Computed values

formula; space group; theory; result
perovskite KMgF3; Pm-3m; PBEsol; "unit cell volume 63.59 Å³; number of formula units Z 1"
Pt2Ga5; C2/c, no. 15; r2SCAN; "unit cell volume 482.4 Å³; number of atoms in the cell 28"
CrTeMoO9; Amm2, no. 38; MACE-MPA-0 (machine-learned potential); "volume of the conventional unit cell 331.4 Å³; number of atoms in the cell 24"
Mg5PdAl; P4/mmm; PET-MAD-S 1.6 (machine-learned potential); "unit cell volume 142.3 Å³; number of atoms in the cell 7; volume per atom 20.33 Å³"
Pt3PdGeSi3; Pm; PET-OMat-S (machine-learned potential); "unit-cell volume 125.2 Å³; number of atoms in the cell 8"
HfTa2C; Cmmm, no. 65; PBEsol; "volume of the conventional unit cell (8 atoms) 125.4 Å³; volume per atom 15.68 Å³"
orthorhombic indium monosulfide; Pnnm, no. 58; PBEsol; "cell volume V 184.5 Å³; number of atoms in the cell 8; volume per atom 23.06 Å³"
Na13LiMn2O9; P3; PBE+U; "volume of the unit cell 362.5 Å³; number of formula units Z 1"
Nb4MgC2As; P-6m2; r2SCAN; "cell volume V 122.2 Å³; number of atoms in the cell 8"
Ba3GeS4O; R3m, no. 160; r2SCAN; "unit cell volume (hexagonal axes, Z = 3) 777.3 Å³; volume per atom 28.79 Å³"
InAlN2; P3m1; PBE; "unit cell volume 53.49 Å³; number of atoms in the cell 4"
SnPb3C2Ge2; Pmm2; PBE; "volume of the unit cell 203.1 Å³; number of atoms in the cell 8"
NaSnP; R-3m, no. 166; r2SCAN+rVV10; "cell volume V (hexagonal axes) 425.2 Å³; number of atoms in the cell 18"
PbNbS2; P63/mmc, no. 194; r2SCAN; conventional cell volume (Z = 2) 176.5 Å³
Hf2Ti3Bi2; C2/m, no. 12; r2SCAN; unit-cell volume (14 atoms) 299.2 Å³
LiLu3O5; P-1, no. 2; HSE06; "unit cell volume 235.1 Å³; number of formula units Z 2"